At the HSE06 + spin-orbit coupling level, CuMgYP2 [P3m1] shows a 600 K thermoelectric power (TEP) without doping of 121 μV K⁻¹ and a 900 K thermoelectric power (TEP) without doping of 71 μV K⁻¹.